DFT results

crystal; space group; functional; computed band gap [eV]
Zn₂AgSc; No. 225; DFT (PBEsol); 0.00